formula	space group	case	method	result	observed
Zr3Ir2AuZn3	No. 189	-	r²SCAN	field gradient Vzz (Zr) 5.86 ×10²¹ V/m²; field gradient's asymmetry (Zr) 0.41; quadrupole coupling size (Zr) 24.9 MHz; highest NQR line (Zr) 7.26 MHz; field gradient Vzz (Zn) 3.33 ×10²¹ V/m²; field gradient's asymmetry (Zn) 0.59	-
TlCrF6	No. 148	-	r²SCAN	volume 13.4 Å³ per atom	-
SrGa2Sb2O7	R32	-	r²SCAN	electron density of states mass 3.5 m_e; effective density of conduction states at 300 K 1.7e+20 per cm³; distance to the next conduction band 1.15 eV; hole mass 2.3 m_e; hole density of states mass 2.6 m_e; effective density of valence states at 300 K 1e+20 per cm³	-
TiFeAs	No. 62	-	r²SCAN	nearest neighbours (Fe–As) 2.42 Å; nearest neighbours (Ti–As) 2.59 Å	-
AlB2-type MnB2	No. 191	at a temperature of 600 K	r²SCAN	cubic forces at classical thermal displacements percent of harmonic 21; four phonon percent of heat carrying phonons scattering 18; tunnelling percent of conductivity 1	-
Al3.75Co0.25C3	No. 166	randomly substituted solid solution	r²SCAN	mixing energy 50.0 meV/atom; interaction parameter 1.495 eV per shared site; net spin moment 0.07 μB/atom; density 3.16 g/cm³; volume above Vegard's law 1.0 %	-
Cd3HgTe4	R3m	+2.25% uniaxial strain along [1-100]	B3PW91	calculated smallest direct gap 1.060 eV	Cd0.75Hg0.25Te (alloy, F-43m): optical gap = 1.15 eV (film, electrodeposited as x = 0.72, annealed at 300 C with Hg loss, optical absorption)
Ba2Pd4ZnGe3	No. 115	-	r²SCAN	states at the Fermi level 0.56 per eV per atom	-